r²SCAN+rVV10 with HSE06 band edges gives W(100)/monolayer PtTe2 (remark: the sheet didn't stay whole; this method failed a lab check: a barrier's change between two contacts, against spectra) an electron barrier height of 1.26 eV and a hole barrier height of -0.605 eV.

r²SCAN+rVV10 with HSE06 band edges predicts that P-3m1 Sb2Te(0001) on Fdd2 Sr3P4(010) (remark: this method failed a lab check: a barrier's change between two metals on one substrate) has an electron barrier height of 0.82 eV and a hole barrier height of 0.68 eV.

r²SCAN with HSE06 band edges gives a C49-TiSi2/diamond(001) Schottky contact (remark: this method failed its lab check) an electron barrier height of 3.80 eV and a hole barrier height of 1.50 eV.

r²SCAN+rVV10 with HSE06 band edges predicts that Ir(111) on La-ended La2SiO5(010) (X1 oxyorthosilicate structure) has an electron barrier height of 3.08 eV.

r²SCAN with HSE06 band edges predicts that Ni3Sb on 3C-SiC(001) (remark: this method failed its lab check) has an electron barrier height of 0.86 eV and a hole barrier height of 1.36 eV.

r²SCAN+rVV10 with HSE06 band edges gives cubic LaMg(110) on top of rhombohedral GeTe(11-20) (remark: this method failed a lab check: a barrier's change between two metals on one substrate) an electron barrier height of 0.224 eV.

r²SCAN with HSE06 band edges gives an Yb/CdSe(10-10) Schottky contact (remark: this method failed a lab check: a barrier's change between two contacts on one III–V crystal; this method failed a lab check: a barrier's change between two nitrides or other such compounds on Si or Ge) an electron barrier height of -0.542 eV and a hole barrier height of 1.96 eV.

r²SCAN with HSE06 band edges gives an AuZn/Si(111) Schottky contact (remark: this method failed its lab check) an electron barrier height of 0.78 eV and a hole barrier height of 0.33 eV.

r²SCAN with HSE06 band edges gives an AuCu3/GaN(0001) Schottky contact (remark: this method failed its lab check) an electron barrier height of 1.07 eV and a hole barrier height of 2.08 eV.

r²SCAN predicts that Al in place of Ge at the interface of NiGe(212) on Ge(001) (1.55×10¹⁴ per cm²) (remark: the Fermi level reaches a band edge; an idealized interface; this method failed its lab check) has a barrier height for electrons (ΦB,n) of 0.36 eV and a hole Schottky barrier height of 0.00 eV.

r²SCAN with HSE06 band edges gives a MoNi4/AlSb(001) Schottky contact (remark: this method failed its lab check) an electron barrier height of 1.01 eV and a hole barrier height of 0.57 eV.

r²SCAN with HSE06 band edges predicts that a Lu5Si3/6H-SiC(000-1) Schottky contact (remark: this method failed its lab check) has an electron barrier height of 1.82 eV and a hole barrier height of 1.09 eV.

r²SCAN+rVV10 with HSE06 band edges gives cubic SrMg(110) on top of orthorhombic BaTiO3(100) (remark: this method failed a lab check: a barrier's change between two metals on one substrate) an electron barrier height of 0.11 eV and a hole barrier height of 3.40 eV.

r²SCAN with hybrid band edges predicts that amorphous SiN0.19O1.71 in contact with GaSb (remark: a learned potential made the glass; this method failed its lab check) has a conduction band offset (CBO, barrier for electrons) of 3.683 eV and a valence band offset (VBO, barrier for holes) of 4.347 eV.

r²SCAN with HSE06 band edges gives an YH2/Si(110) Schottky contact (remark: this method failed its lab check) an electron barrier height of 0.44 eV and a hole barrier height of 0.68 eV.

r²SCAN+rVV10 with HSE06 band edges gives B2 TbMg(111) on top of SnSe(100) [Pnma] (remark: this method failed a lab check: a barrier's change between two metals on one substrate; 4f levels left out) an electron barrier height of 0.08 eV and a hole barrier height of 0.90 eV.

r²SCAN+rVV10 with HSE06 band edges predicts that Al3Sc(111) on LaInO3(100) (orthorhombic perovskite structure) has an electron barrier height of 0.73 eV.

r²SCAN+rVV10 with HSE06 band edges gives P63/mmc WB2(0001) on Fd-3m Mg2GeO4(111) (remark: this method failed a lab check: a barrier's change between two metals on one substrate) an electron barrier height of 1.35 eV and a hole barrier height of 3.90 eV.

r²SCAN with HSE06 band edges predicts that a Ru2B3/AlN(0001) Schottky contact (remark: this method failed its lab check) has an electron barrier height of 1.31 eV and a hole barrier height of 4.30 eV.

r²SCAN+rVV10 with HSE06 band edges predicts that orthorhombic Ti3B4(001) on top of c-BN(110) (remark: this method failed a lab check: a barrier's change between two metals on one substrate) has an electron barrier height of 2.62 eV and a hole barrier height of 3.17 eV.

r²SCAN with HSE06 band edges gives ZrC on InAlAs2(110) (remark: this method failed a lab check: a barrier's change between two contacts on one III–V crystal; this method failed a lab check: a barrier's change between two nitrides or other such compounds on Si or Ge) an electron barrier height of 0.53 eV and a hole barrier height of 0.83 eV.

r²SCAN+rVV10 with HSE06 band edges predicts that orthorhombic ZrGe2(001) on top of cubic NaCl(100), fit 2 (remark: this method failed a lab check: a barrier's change between two metals on one substrate) has an electron barrier height of 2.12 eV and a hole barrier height of 4.57 eV.

r²SCAN+rVV10 with HSE06 band edges predicts that α-Ga(001) on top of Ruddlesden-Popper Ca3Ti2O7(100) (remark: this method failed a lab check: a barrier's change between two metals on one substrate) has an electron barrier height of 0.43 eV and a hole barrier height of 3.61 eV.

r²SCAN with hybrid band edges gives amorphous Y0.6B0.4O1.5 on 4H-SiC (remark: a learned potential made the glass; this method failed a lab check: barrier for electrons) a conduction band offset (CBO, barrier for electrons) of 1.278 eV.

r²SCAN+rVV10 with HSE06 band edges gives δ-NbN(100) on top of hexagonal BN(0001), fit 2 (remark: this method failed a lab check: a barrier's change between two metals on one substrate) an electron barrier height of 1.44 eV and a hole barrier height of 4.08 eV.

r²SCAN+rVV10 with HSE06 band edges gives the CoAl(110)/NaTaO3(001) (orthorhombic perovskite structure) interface an electron barrier height of -0.08 eV.

r²SCAN+rVV10 with HSE06 band edges predicts that cubic NbC(100) on top of rhombohedral MgCN2(01-12) (remark: this method failed a lab check: a barrier's change between two metals on one substrate) has an electron barrier height of 2.00 eV and a hole barrier height of 3.02 eV.

r²SCAN with HSE06 band edges gives a Ti3SiC2/CdZnTe2(001) Schottky contact (remark: this method failed a lab check: a barrier's change between two contacts on one III–V crystal; this method failed a lab check: a barrier's change between two nitrides or other such compounds on Si or Ge) an electron barrier height of 0.467 eV and a hole barrier height of 1.01 eV.

r²SCAN with HSE06 band edges predicts that a LaB6/3C-SiC(110) Schottky contact (remark: this method failed its lab check) has an electron barrier height of 0.41 eV and a hole barrier height of 1.81 eV.

r²SCAN+rVV10 with HSE06 band edges predicts that P-3m1 SiTe2(01-11) on P42/mnm TiO2(100) (remark: this method failed a lab check: a barrier's change between two metals on one substrate) has an electron barrier height of 0.456 eV and a hole barrier height of 2.92 eV.

r²SCAN+rVV10 with HSE06 band edges gives body-centered tetragonal In(101) on top of trigonal BaZnO2(10-10) (remark: this method failed a lab check: a barrier's change between two metals on one substrate) an electron barrier height of 1.21 eV and a hole barrier height of 2.77 eV.

r²SCAN+rVV10 with HSE06 band edges gives P-6m2 TaN(10-10) on R-3m RbSmS2(10-14) (remark: this method failed a lab check: a barrier's change between two metals on one substrate; 4f levels left out) an electron barrier height of 1.47 eV and a hole barrier height of 1.62 eV.